At the r2SCAN+rVV10 level, Y3CTe2 (space group C2/c) shows an absorption cross section per particle volume (C_abs/V) for a small sphere immersed in water, 400 to 700 nm of 8.4 μm²/μm³ and an absorption cross section per particle volume (C_abs/V) for a small sphere immersed in water, 700 to 1350 nm of 8.3 μm²/μm³.
At the DFT-r2SCAN level, YMg2Pd4Sn (space group R-3m) shows an EFG tensor eigenvalue V_zz for Sn of -4.35 ×10²¹ V/m² and an EFG asymmetry parameter η at the Sn site of 0.00.